HSE06+D3 predicts that Mn5S8 (space group F-43m) (remark: the magnetic order is undecided) has a magnetic moment of 19.00 μB per formula unit.
hybrid DFT (HSE06) predicts that CoSn$_2$I$_6$ (space group C2/m, no. 12) (remark: another spin order may be lower) has a magnetic moment of 3.00 μB per formula unit.
r²SCAN+U gives Ag$_3$NiNbO$_5$ (space group P4mm, no. 99) a magnetic moment of 0.00 μB per formula unit.
PBE+U gives Sr$_3$FeCoO$_6$ (space group R-3c, no. 167) (remark: another spin order may be lower) a magnetic moment of 5.00 μB per formula unit.
LDA+SOC predicts that Fe$_2$Pd$_8$Pt (space group C2/m, no. 12) has a magnetic moment of 8.99 μB per formula unit.
HSEsol predicts that TiMoN$_2$ (space group P3m1, no. 156) has a magnetic moment of 0.30 μB per formula unit.
r²SCAN+rVV10 predicts that MgCdTe$_2$ (space group R32, no. 155) has a magnetic moment of 0.00 μB per formula unit.
HSE06+D3 gives AgBO$_2$ (space group I-42d, no. 122) a magnetic moment of 0.00 μB per formula unit.
HSE06+D3 gives CuAl$_2$O$_4$ spinel (remark: in its own antiferromagnetic order) a magnetic moment of 0.00 μB per formula unit.
DFT (r2SCAN) gives Li$_9$Np$_2$N$_8$ (space group I4/mmm, no. 139) a magnetic moment of 0.00 μB per formula unit.
DFT (r2SCAN) gives Mg$_5$SnO$_4$(BO$_3$)$_2$ (space group P2/m, no. 10) a magnetic moment of 0.00 μB per formula unit.
hybrid DFT (HSE06) predicts that SrCuF4 (space group I41/a) (remark: other calculations of this phase find no net moment) has a magnetic moment of 1.00 μB per formula unit.
DFT (r2SCAN) predicts that MnC2N2SeS (space group Cm) (remark: not the ground state) has a magnetic moment of 5.00 μB per formula unit.
DFT (r2SCAN) predicts that Mg$_3$WNi$_{12}$ (space group P4/mmm, no. 123) (remark: another spin order may be lower) has a magnetic moment of 2.91 μB per formula unit.
DFT (r2SCAN) gives LiMg$_2$In (space group P4/mmm, no. 123) a magnetic moment of 0.00 μB per formula unit.
r²SCAN+rVV10 gives Mg$_2$SnGeN$_4$ (space group Pmn2$_1$, no. 31) a magnetic moment of 0.00 μB per formula unit.